1. monoclinic SrRu3O9 (space group P21/m): r2SCAN net magnetic moment 0.00 μB/formula unit
2. rhombohedral TlPdBr3 (space group R-3c): r2SCAN+rVV10 net magnetic moment 0.00 μB/formula unit